Computed values

formula, space group, functional, result
CaHfNi2, P4/mmm, WC, volume of the conventional unit cell (4 atoms) 70.33 Å³
LaCoIn6, P4/mmm, rev-vdW-DF2, volume of the unit cell (8 atoms) 194.4 Å³
C20H18, P-1, r2SCAN+rVV10, unit-cell volume 669.6 Å³; number of formula units Z 2; volume per atom 8.810 Å³
Mo7B2, C2/m, r²SCAN, volume of the unit cell (18 atoms) 242.8 Å³
NbNiB2, Pnma, SevenNet-l3i5 (machine-learned potential), volume of the conventional unit cell 155.7 Å³; number of atoms in the cell 16
Ga2AlB2Sb5, Cm, r2SCAN+D3(BJ), conventional cell volume (20 atoms) 478.7 Å³
In2STe2, Imm2, GGA-PBEsol, conventional cell volume 320.7 Å³; number of atoms in the cell 10
MgCdZn3Te5, R3m, SG4, unit cell volume (hexagonal axes) 903.5 Å³; number of formula units Z 3
Sc6AlGaSi4, C2/m, r2SCAN+SOC, volume of the conventional unit cell 448.4 Å³; number of atoms in the cell 24
AuGa2AlAs2Te2, P-4m2, r2SCAN+rVV10, unit cell volume (8 atoms) 208.0 Å³
MoRhCu4, F-43m, HSE06, volume of the conventional unit cell (24 atoms) 298.4 Å³; volume per atom 12.43 Å³
Sr3CoNbN4, P-42m, r²SCAN, unit cell volume 169.8 Å³; number of formula units Z 1; volume per atom 18.87 Å³
HfRhPtZn, F-43m, r²SCAN, unit cell volume 251.0 Å³; number of atoms in the cell 16
Cu2TiSeTe2, Cmc21, SevenNet-0 (machine-learned potential), unit-cell volume (Z = 4) 531.8 Å³; volume per atom 22.16 Å³
Ca3NTe, Pm-3m, GGA-PBE, unit cell volume (Z = 1) 116.2 Å³; volume per atom 23.24 Å³
ZrCuSiAs, P4/nmm, r²SCAN, unit cell volume (Z = 2) 129.1 Å³
MgHg6Se5Te2, R3m, PET-OMAD-S+D3(BJ) (machine-learned potential), conventional cell volume (hexagonal axes) 1223 Å³; number of formula units Z 3
Ni3CuIn2, P-6m2, MACE-MPA-0 (machine-learned potential), unit cell volume (6 atoms) 97.72 Å³
LiMgCu4, F-43m, GGA-PBEsol, conventional cell volume 324.5 Å³; number of formula units Z 4
InOBr, Pmmn, vdW-DF-cx, unit cell volume (6 atoms) 130.0 Å³
TiNbMoSi6, P2, PET-OMAD-S (machine-learned potential), unit cell volume (Z = 1) 124.1 Å³; volume per atom 13.79 Å³
Cd2SSe, Pmn21, GGA-PBEsol, unit-cell volume 211.7 Å³; number of formula units Z 2
TiVTe4, C2/m, r2SCAN+rVV10, unit cell volume 319.3 Å³; number of formula units Z 2
γ-Li3AsO4, -, SevenNet-0+D3(BJ) (machine-learned potential), cell volume V 345.4 Å³; number of atoms in the cell 32
RbAgS, I4/mmm, r²SCAN, volume of the unit cell (24 atoms) 878.4 Å³; volume per atom 36.60 Å³
Os2Si3, Pbcn, r2SCAN0, unit cell volume 548.4 Å³; number of atoms in the cell 40; volume per atom 13.71 Å³
Cs3Pd6Tl2Pb2Sn2, P-3m1, r2SCAN+rVV10, conventional cell volume (15 atoms) 525.5 Å³; volume per atom 35.03 Å³
Hf3Co2Si3, Cmcm, r²SCAN, conventional cell volume 480.3 Å³; number of atoms in the cell 32; volume per atom 15.01 Å³
TiIrZnAl, F-43m, MS0, unit cell volume 227.8 Å³; number of atoms in the cell 16
Ca3ReN3, P63/m, r²SCAN, unit cell volume (Z = 2) 239.1 Å³
Ge4SnSi2C, Pm, LDA, cell volume 158.4 Å³; number of atoms in the cell 8; volume per atom 19.80 Å³
KCa2YTe4, Cmmm, r2SCAN+rVV10, volume of the conventional unit cell 535.5 Å³; number of formula units Z 2